- MgFe$_3$(P$_2$O$_7$)$_2$ (P2$_1$/c): HSE06 calculated VBM–CBM gap 3.56 eV
- K$_4$LiNp$_3$O$_{12}$ (Im$\bar{3}$m): r2SCAN calculated VBM–CBM gap 0.48 eV
- C$_{19}$H$_{12}$O$_2$S (P$\bar{1}$): r2SCAN+rVV10 calculated VBM–CBM gap 1.42 eV
- Ca3Au2Bi (P-3m1): r2SCAN calculated VBM–CBM gap 0.00 eV
- InAsS$_3$ (C2/m), on the lattice of InSbS3: HSE06+D3(BJ) calculated VBM–CBM gap 1.65 eV
- ZnAlSbSe (R3m): DSH calculated VBM–CBM gap 1.21 eV
- barium indium uranium bromide (BaIn2UBr8) (P2/m, monoclinic): HSE06 calculated VBM–CBM gap 2.15 eV
- ordered Sn$_{0.125}$Si$_{0.875}$C (R3m): PBEsol calculated VBM–CBM gap 0.60 eV
- ordered In$_{0.6}$Al$_{0.4}$As (R3m), +4.5% uniaxial strain along [0001], other dimensions held: HSE06 calculated VBM–CBM gap 0.56 eV
- Ho-124 (Ba2HoCu4O8): r2SCAN (remark: 4f levels left out) calculated VBM–CBM gap 0.00 eV
- BaCoAuP (P4/nmm), (100) surface, 7.6 Å film: r2SCAN calculated VBM–CBM gap 0.00 eV
- Ti2Te (C2/m): r2SCAN calculated VBM–CBM gap 0.00 eV
- SrIn2P2 (R-3m): HSE06 calculated VBM–CBM gap 0.93 eV
- HfGeO4 (P-4m2): PBE0 calculated VBM–CBM gap 3.28 eV
- Ca$_3$MgPt$_3$ (Cmcm): r2SCAN calculated VBM–CBM gap 0.00 eV
- Cs$_2$EuF$_6$ (P$\bar{3}$m1): r2SCAN calculated VBM–CBM gap 0.64 eV